DFT results

Calculations on a vacant Ga site in tetragonal OsGa3 in P4_2/mnm (4c site at fractional coordinates (0, 0.5, 0), growth optimized for forming this defect) with r2SCAN with HSE06 band edges yield a formation energy at the VBM for charge state -3 of 4.65 eV.